{"compound": "hexagonal Zr3Rh2Ga4", "space_group": "P-6, no. 174", "method": "DFT (r2SCAN)", "unscreened plasma frequency [eV]": 2.78, "rms Fermi velocity ⟨v_F²⟩^(1/2) [×10⁵ m/s]": 3.57, "product of electrical resistivity ρ and carrier mean free path λ [×10⁻¹⁶ Ω m²]": 24.3, "lowest plasma frequency ωp [eV]": 1.96, "maximum plasma energy ħω_p [eV]": 3.94, "ρλ product along the best axis [×10⁻¹⁶ Ω m²]": 13.6}
{"compound": "orthorhombic Ca8In2SiN4", "space_group": "Ibam, no. 72", "method": "DFT (r2SCAN)", "elastic tensor component C11 [GPa]": 93.4, "elastic tensor component C12 [GPa]": 23.4, "elastic tensor component C13 [GPa]": 20.3, "elastic tensor component C22 [GPa]": 90.9, "elastic tensor component C23 [GPa]": 18.8, "elastic tensor component C33 [GPa]": 118}
{"compound": "hexagonal molybdenum sulfide selenide (MoSeS)", "space_group": "P-6m2, no. 187", "system": "F at the S position (FS), in the growth that favours it most", "method": "r2SCAN+rVV10 with HSE06 band edges", "E_form at the VBM (q = +1) [eV]": 1.09, "E_form at the VBM (q = 0) [eV]": 1.42, "E_form at the VBM (q = -1) [eV]": 2.63}
{"compound": "V2CuC", "space_group": "R-3m", "system": "on the lattice of V2RhC", "method": "DFT (r2SCAN)", "mean density of states in a window of roughly ±0.2 eV centred on EF [states/eV per atom]": 0.737, "mean Fermi speed [10⁵ m/s]": 2.907, "Drude plasma energy ħω_p averaged over directions [eV]": 4.147, "ħω_p,ab [eV]": 4.150, "intraband plasma energy for polarisation parallel to the c axis [eV]": 4.139, "⟨ρλ⟩ (orientational average) [10⁻¹⁶ Ω m²]": 9.679}
{"compound": "tetragonal Sc4CoCu3", "space_group": "P4/mmm, no. 123", "system": "-3.6% biaxial strain in the (001) plane", "method": "DFT (r2SCAN)", "magnetic moment [μB/atom]": 0.05}
{"compound": "triclinic Rb2Li2SiO4", "space_group": "P-1, no. 2", "method": "DFT-PBEsol", "effective mass of electrons [m0]": 0.44}
{"compound": "monoclinic SnSbS2Cl", "space_group": "P2_1/m, no. 11", "method": "r2SCAN+rVV10", "m*h,b [m0]": 0.18, "hole band mass in a direction inclined at 15° to [001] [m0]": 1.8, "hole effective mass at 15° from the normal to the bc plane [m0]": 4.2}
{"compound": "I4/mmm Pt2Si(112) on Cmcm ZrSi2(021)", "method": "r2SCAN+rVV10", "work per unit area to separate the interface into two free surfaces [J/m²]": 2.91, "minimum interfacial distance [angstrom]": 2.34, "contact potential difference Φ(Pt2Si) − Φ(ZrSi2) [eV]": 0.453}
{"compound": "trigonal Co2AlGa2", "space_group": "P-3m1, no. 164", "method": "DFT (LDA)", "E_f [eV atom⁻¹]": -0.38}
{"compound": "Zr2Nb2Pd", "space_group": "I4/mmm", "method": "DFT-PBEsol", "lowest Γ-point phonon frequency excluding acoustic modes (imaginary reported as negative) [cm^-1]": 82.37, "ab-plane electron-phonon resistivity at room temperature [μΩ-cm]": 24.00, "phonon resistivity ρph parallel to c at room temperature [μΩ-cm]": 36.68, "electron-phonon coupling strength λ": 0.555, "electronic mean free path ℓ at room temperature [nm]": 4.075}
{"compound": "TiCoPtZn", "space_group": "F-43m", "method": "DFT (r2SCAN)", "nearest-neighbour Co–Zn distance [angstrom]": 2.61, "nearest-neighbour Ti–Co distance [angstrom]": 2.61, "nearest-neighbour Ti–Pt distance [angstrom]": 2.61}
{"compound": "monoclinic Ti4AsTe5", "space_group": "C2/m, no. 12", "method": "DFT (r2SCAN)", "magnetic moment [μB/atom]": 0.00}
{"compound": "tetragonal MnPd2Ag", "space_group": "I4/mmm, no. 139", "method": "DFT (r2SCAN)", "calculated bandgap energy [eV]": 0.00}
{"compound": "trigonal PtNi3Ge2", "space_group": "P3m1, no. 156", "method": "DFT-PBEsol", "calculated bandgap energy [eV]": 0.00}
{"compound": "tetragonal Mg8Cd7PbSn16P32", "space_group": "P-4, no. 81", "method": "HSEsol", "magnetic moment [μB/atom]": 0.00}
{"compound": "D019 MoCo3", "system": "at 300 K", "method": "DFT (r2SCAN)", "third- to second-order force ratio F3/F2 in percent at classical thermal displacements": 13, "100 × τ_4ph⁻¹/τ_total⁻¹ for heat-carrying modes": 9, "coherence contribution to lattice thermal conductivity in percent": 1}
{"compound": "(112)-oriented tetragonal ErCrCoSi2 surface", "space_group": "P4/nmm, no. 129", "method": "DFT (r2SCAN)", "work function [eV]": 4.22}
{"compound": "hexagonal Zr3Pd2ZnAl3", "space_group": "P-62m, no. 189", "method": "DFT (r2SCAN)", "reflectance at 450 nm [%]": 56, "reflectance at 550 nm [%]": 55, "reflectance at 633 nm [%]": 59, "reflectance at 650 nm [%]": 60}
{"compound": "monoclinic Ba2YZrO6", "space_group": "C2/m, no. 12", "method": "DFT (LDA)", "remark": "doubtful: it includes the strain energy of another functional's geometry", "E_f [eV atom⁻¹]": -3.36}
{"compound": "zinc-blende indium arsenide", "system": "on the r2SCAN+rVV10 structure", "method": "r2SCANh", "calculated bandgap energy [eV]": 0.55, "experiment": "band gap = 0.36 eV (300 K)"}
{"compound": "triclinic vanadium(II) phosphate (V3(PO4)2)", "space_group": "P-1, no. 2", "method": "hybrid DFT (HSE06)", "size of the largest magnetic moment inside any vanadium atomic sphere [μB]": 2.27}
{"compound": "orthorhombic barium orthogermanate (Ba2GeO4)", "space_group": "Pnma, no. 62", "method": "DFT (r2SCAN)", "E_f [eV atom⁻¹]": -2.65}
{"compound": "(0001)-oriented C14 Laves phase Mg2Cu3Si surface", "system": "terminated by a half-occupied layer of Mg over 3 Cu", "method": "DFT (r2SCAN)", "work function [eV]": 3.76}
{"compound": "orthorhombic CrFeGe", "space_group": "Pmmn, no. 59", "method": "DFT (r2SCAN)", "cell volume per atom [Å³/atom]": 13.4}
{"compound": "orthorhombic CuTiSn2S5", "space_group": "Cmc2_1, no. 36", "method": "r2SCAN+rVV10", "unscreened plasma frequency [eV]": 1.49, "rms Fermi velocity ⟨v_F²⟩^(1/2) [×10⁵ m/s]": 3.51, "product of electrical resistivity ρ and carrier mean free path λ [×10⁻¹⁶ Ω m²]": 79.4, "lowest plasma frequency ωp [eV]": 0.72, "maximum plasma energy ħω_p [eV]": 2.18, "ρλ product along the best axis [×10⁻¹⁶ Ω m²]": 38.1}
{"compound": "orthorhombic SnSi5", "space_group": "Imm2, no. 44", "system": "-4.5% uniaxial strain along [001]", "method": "GFN1-xTB (tight binding)", "cell volume per atom [Å³/atom]": 23.0}
{"compound": "triclinic Bi2MnGaO6", "space_group": "P1, no. 1", "method": "r2SCAN+U", "compression modulus [GPa]": 103}
{"compound": "cubic Pt(100) on tetragonal Ca4P2O(001)", "method": "r2SCAN+rVV10", "remark": "this method failed a lab check: work of separation", "work per unit area to separate the interface into two free surfaces [J/m²]": 2.44}
{"compound": "tetragonal CrGeIrO6", "space_group": "P4_2nm, no. 102", "method": "r2SCAN+U", "local magnetic moment on Cr [μB]": 2.25, "local magnetic moment on Ir [μB]": -0.69}
{"compound": "trigonal Ba6Mo3O14", "space_group": "P3, no. 143", "method": "r2SCAN+U", "slope of Eg versus pressure [meV/GPa]": -42.5, "calculated band gap volume deformation potential [eV]": 2.02, "calculated volume deformation potential of the minimum direct band gap [eV]": 1.98, "slope of ln(magnetic moment) vs. ln(volume)": 0.04, "bulk modulus [GPa]": 47.6}
{"compound": "rhombohedral Ba2NdSbO6", "space_group": "R-3, no. 148", "system": "Sb-on-Nd antisite (SbNd)", "method": "r2SCAN with HSE06 band edges", "remark": "4f levels left out", "charge-state transition level (2+/0) referenced to the VBM [eV]": 2.95, "charge-state transition level (2+/0) under the CBM [eV]": 2.77, "charge-state transition level (0/2-) referenced to the VBM [eV]": 4.52, "charge-state transition level (0/2-) under the CBM [eV]": 1.20, "charge-state transition level (2-/4-) referenced to the VBM [eV]": 4.56, "charge-state transition level (2-/4-) under the CBM [eV]": 1.16}
{"compound": "rhombohedral FeZnPb2O6", "space_group": "R3, no. 146", "system": "+3% uniaxial strain along [0001]", "method": "LDA+U", "mean density of states in a window of roughly ±0.2 eV centred on EF [states/eV per atom]": 0.416, "spin polarization near the Fermi level [%]": 17.60, "largest on-site spin moment [μB]": 3.539}